Calculated properties

Task: estimate the DFT-HSE06 result for chalcopyrite InLiSe2.
Answer: calculated energy band gap 2.58 eV
Experimentally, InLiSe2 (orthorhombic, Pna21) has a band gap of 2.86 eV (direct).

Task: estimate the DFT-r2SCAN result for F as an interstitial at the interface of C49-TiSi2(010) on Si0.5Ge0.5(001) (1.62×10¹⁴ per cm²) (remark: another sort of site lies lower; an idealized interface; this method failed its lab check).
Answer: energy of segregation to the interface from within Si0.5Ge0.5 -1.98 eV, E_seg (bulk C49-TiSi2 → interface) -3.75 eV, dopant transfer energy from bulk Si0.5Ge0.5 to bulk C49-TiSi2 1.78 eV and n-type SBH modulation by the interfacial dopant, relative to the undoped contact -0.03 eV

Task: estimate the DFT-PBEsol result for double perovskite Ba2MnO6W [Fm-3m, #225] (remark: not the ground state).
Answer: atomic volume 13.5 A^3/atom

Task: estimate the DFT-r2SCAN result for Nb3Ge2 [P4/mbm].
Answer: theoretical density 8.42 g/cm3, E_compound − E_competing phases 42 meV atom⁻¹, cohesive energy 5.90 eV per atom and DOS(EF) 0.61 per eV per atom